Calculated properties

When H_i in Ag2HgSiS4 (I-42m, tetragonal) is calculated with hybrid DFT (HSE06), the ε(+/0) − E_v is 1.51 eV and the E_c − ε(+/0) is 0.02 eV.

When Sn3Se (Pmm2, orthorhombic) is calculated with r²SCAN+rVV10, the ε_2^inter(3 eV) is 15 and the ε_2^inter(5 eV) is 3.9.

When Sr3TiAl2O9 (P-3m1, trigonal) is calculated with DFT-PBEsol, the average volume per atom is 11.2 Å³/atom.

When Hf3Ir2Zn3 (P-62m, hexagonal) is calculated with DFT (r2SCAN), the K_0 is 139 GPa.

When CdHgSeS (P3m1, trigonal) (3/3 superlattice) is calculated with PET-OMAD-S (machine-learned potential), the average volume per atom is 21.3 Å³/atom.

In experiments on BaBe(PO4)F (babefphite, I41/amd), the refractive index is 1.632 (at 589 nm, along c). When BaBe(PO4)F (Cc) is calculated with DFT (r2SCAN), the optical dielectric constant is 2.71, the ionic part of the relative permittivity is 7.39, the real part of the refractive index is 1.65, the birefringence is 0.003, the reflectance R (hν < E_g) is 0.059 and the high-frequency polarizability α_∞ is 8.62 Å³ per formula unit.

We ran r²SCAN+U and HSE06 on GdCrO4 (I4122) (remark: signs depend on the cell's orientation) and found that its piezoelectric stress coefficient e14 is -0.15 C m⁻².

We ran r²SCAN+rVV10 with HSE06 band edges on Sn_Bi in AgBi2Se3Cl (P21/m, monoclinic) (2e site at (0.19, 0.25, 0.93), most favorable growth conditions for the defect) and found that its formation energy with the Fermi level at midgap is 0.46 eV.